Simulation summary

Crystal	Symmetry	Method	Volume [Å³ per atom]
iron(III) oxybromide (FeOBr)	Pca2$_{1}$, #29	r2SCAN+U+rVV10	21.8